Computed values

Crystal, Symmetry, Functional, Result
half-Heusler LiInGe, -, DFT-r2SCAN, width of the hyperbolic range of photon energy 0.00 eV; chroma C* 1; lightness L* 74; redness a* 1; yellowness b* 0.00; share of sunlight that a flat surface absorbs 52 %
ordered AuGa0.5Al1.5, #122, DFT-r2SCAN, width of the hyperbolic range of photon energy 0.00 eV; chroma C* 28; lightness L* 66; redness a* 27; yellowness b* -10; least plasma energy over polarisations 7.42 eV
Li2PtGa, #216, DFT-r2SCAN, width of the hyperbolic range of photon energy 0.00 eV; chroma C* 13; lightness L* 90; redness a* -1; yellowness b* 13; least plasma energy over polarisations 7.56 eV
MgRhSn, #216, DFT-r2SCAN, width of the hyperbolic range of photon energy 0.00 eV; chroma C* 6; lightness L* 81; redness a* 1; yellowness b* 6; least plasma energy over polarisations 6.91 eV
BaPtAl, #198, DFT-r2SCAN, width of the hyperbolic range of photon energy 0.00 eV; chroma C* 15; lightness L* 75; redness a* -12; yellowness b* 9; least plasma energy over polarisations 3.08 eV
Y4NiCu3Si4, #25, DFT-r2SCAN, width of the hyperbolic range of photon energy 0.00 eV; chroma C* 27; lightness L* 76; redness a* 3; yellowness b* 27; least plasma energy over polarisations 3.28 eV
L12 Pt3Al, -, DFT-r2SCAN, width of the hyperbolic range of photon energy 0.00 eV; chroma C* 4; lightness L* 83; redness a* 1; yellowness b* -4; least plasma energy over polarisations 4.75 eV
Hf2B3Cl, #164, r2SCAN+rVV10, width of the hyperbolic range of photon energy 0.45 eV; chroma C* 3; lightness L* 74; redness a* 3; yellowness b* 1; least plasma energy over polarisations 0.45 eV
Mg2Zr2Se2S3, #164, DFT-r2SCAN, width of the hyperbolic range of photon energy 0.70 eV; chroma C* 13; lightness L* 58; redness a* -13; yellowness b* -2; least plasma energy over polarisations 1.02 eV
Ca2Mg2In, #139, DFT-r2SCAN, width of the hyperbolic range of photon energy 0.00 eV; chroma C* 4; lightness L* 90; redness a* -1; yellowness b* 4; least plasma energy over polarisations 4.13 eV
Tl2NiSe2, Pbam, r2SCAN+rVV10, width of the hyperbolic range of photon energy 0.00 eV; chroma C* 4; lightness L* 69; redness a* 0.00; yellowness b* -4; share of sunlight that a flat surface absorbs 54 %
Ba2C6As, #166, r2SCAN+rVV10, width of the hyperbolic range of photon energy 0.73 eV; chroma C* 12; lightness L* 50; redness a* 8; yellowness b* -9; least plasma energy over polarisations 1.44 eV
MgCuGa, #74, DFT-r2SCAN, width of the hyperbolic range of photon energy 0.00 eV; chroma C* 2; lightness L* 88; redness a* 0.00; yellowness b* 2; least plasma energy over polarisations 5.71 eV
AgHg2Pt3Se6, #164, DFT-r2SCAN, width of the hyperbolic range of photon energy 0.28 eV; chroma C* 5; lightness L* 75; redness a* -4; yellowness b* 1; least plasma energy over polarisations 2.11 eV
LiMgGa, #156, DFT-r2SCAN, width of the hyperbolic range of photon energy 0.00 eV; chroma C* 8; lightness L* 84; redness a* 1; yellowness b* -8; least plasma energy over polarisations 4.93 eV
BaGaGe, #187, DFT-r2SCAN, width of the hyperbolic range of photon energy 0.22 eV; chroma C* 11; lightness L* 71; redness a* -6; yellowness b* 9; least plasma energy over polarisations 2.32 eV